DFT results

Calculations on C2H5N5 in P2_1/c, No. 14 with r2SCAN+rVV10 yield a mean net atomic charge of C from Bader analysis of 1.34 e, a mean net atomic charge of H from Bader analysis of 0.40 e and a mean net atomic charge of N from Bader analysis of -0.94 e.
Calculations on Sc4GeC2As in P-6m2, No. 187 with r2SCAN yield a mean net atomic charge of Sc from Bader analysis of 1.68 e, a mean net atomic charge of Ge from Bader analysis of -1.15 e, a mean net atomic charge of C from Bader analysis of -2.19 e and a mean net atomic charge of As from Bader analysis of -1.21 e.
With r2SCAN, we obtain for Nb4BC2 in Cmcm, No. 63 a mean net atomic charge of Nb from Bader analysis of 1.33 e, a mean net atomic charge of B from Bader analysis of -1.57 e and a mean net atomic charge of C from Bader analysis of -1.88 e.
With r2SCAN, we obtain for Ca2Sr10Ba in Fmmm, No. 69 a mean net atomic charge of Ba from Bader analysis of 1.02 e and a mean net atomic charge of Sr from Bader analysis of 0.19 e.